In the lab, BaTe (cubic, Fm-3m) shows a surface electron affinity of 1.43 eV (298 K). HSE06 gives the (110) facet of rocksalt BaTe (Fm-3m, #225) (t_film = 7.4 Å) a surface electron affinity of 2.42 eV.
r²SCAN gives KNi5AlAs2 (P4/mmm) a shear modulus of 40 GPa and a Young's modulus of 102 GPa.